DFT results

tetragonal ScTa4C4 in I4/m, tetragonal, (1 1 0) face, terminated by half a plane of Sc, with TaC beneath
functional: DFT-r2SCAN
shift of the outer Sc atoms toward the vacuum, relative to the slab midplane: -0.02 angstrom